Computed values

compound & symmetry & case & functional & remark & calculated minimum direct band gap [eV] \\
\hline
B2PBi & R3m & on the lattice of B2PSb & TASK & doubtful: the gap is so narrow that the bands may be crossed or inverted & 1.008 \\
GeSi₃ & I4̄2d & - & HSE06 & - & 1.189 \\
GaAl5P6 & P-4m2 & at 3 GPa & GW (G0W0@HSE06) & - & 2.423 \\
Cd3ZnS3Te & P3m1 & +3% biaxial strain in the (0001) plane, other dimensions held & r²SCAN+D4 & - & 0.240 \\